{"compound": "ZnAuSc₂", "space_group": "P4/mmm", "method": "r²SCAN", "average Bader volume per Sc atom [Å3]": 11.6, "average Bader volume per Au atom [Å3]": 28.4, "average Bader volume per Zn atom [Å3]": 23.8}
{"compound": "wurtzite gallium(III) nitride", "system": "defect pair of Cd at the Ga position and Be at the Ga position (Cd_Ga–Be_Ga)", "method": "HSE", "remark": "the host may rearrange around Be_Ga–Cd_Ga(+1)", "(1+/1-) level relative to the valence band maximum [eV]": 0.48, "(1+/1-) level's depth below the conduction band minimum [eV]": 2.72}
{"compound": "PdRuTi₂", "space_group": "P4/mmm", "method": "r²SCAN", "orbital-resolved DOS at E_F for Ti 3d (eV⁻¹ per Ti atom)": 1.24, "orbital-resolved DOS at E_F for Ru 4d (eV⁻¹ per Ru atom)": 0.33, "orbital-resolved DOS at E_F for Pd 4d (eV⁻¹ per Pd atom)": 0.50}
{"compound": "MnV2O6", "space_group": "P-31m", "method": "r²SCAN+U shifted to the HSE06 gap", "static refractive index n(0)": 3.16, "ε_∞": 10.0, "refractive index at 589 nm": 4.49, "Δn(λ → ∞)": 0.180, "birefringence value (Δn) at λ = 589 nm": 0.061, "E_onset (direct absorption, α = 1/μm) [eV]": 1.69}
{"compound": "Zr₄SiC₂As", "space_group": "P-6m2", "method": "r²SCAN", "bulk modulus [GPa]": 162}
{"compound": "In0.625Ga0.375As0.5625P0.4375/In0.25Al0.6875Ga0.0625As on InP(001)", "method": "HSE06 + SOC", "ΔE_c (second layer relative to the first layer) [eV]": 0.633, "ΔE_v (first layer relative to the second layer) [eV]": 0.151, "theoretical energy gap of the first layer [eV]": 0.915, "theoretical energy gap of the second layer [eV]": 1.70}
{"compound": "YGeI", "space_group": "P-3m1", "method": "r²SCAN", "shear modulus [GPa]": 7, "Young's modulus [GPa]": 18}
{"compound": "monoclinic gallia", "system": "defect pair of Si at the Ga position and Hf at the Ga position (Si_Ga–Hf_Ga)", "method": "r²SCAN", "minimum computed energy of the pair at 4.47 Å relative to the pair at its shortest separation (total charge +2) [eV]": 0.04}
{"compound": "Bi₂SmO₄Br", "space_group": "P4/mmm", "method": "MACE-MPA-0 (machine-learned potential)", "remark": "without LO-TO splitting", "highest Γ-point phonon frequency [cm⁻¹]": 514}
{"compound": "WTa₂CN₂", "space_group": "Pm", "method": "HSE03+SOC", "V/N [Å³/atom]": 11.2}
{"compound": "Na₂HI", "space_group": "P4/nmm", "method": "r²SCAN", "effective mass of holes in the a–b plane [m0]": 3.4, "hole eff. mass (c direction) [m0]": 9.0}
{"compound": "2H-aluminium nitride", "system": "defect pair of Ga at the Al position and C at the N position (Ga_Al–C_N)", "method": "HSE", "association energy for C_N¹⁺ + Ga_Al⁰ → (C_N-Ga_Al)¹⁺ (isolated defects minus complex) [eV]": 0.23, "association energy for C_N⁰ + Ga_Al⁰ → (C_N-Ga_Al)⁰ (isolated defects minus complex) [eV]": 0.23, "association energy for C_N¹⁻ + Ga_Al⁰ → (C_N-Ga_Al)¹⁻ (isolated defects minus complex) [eV]": 0.26}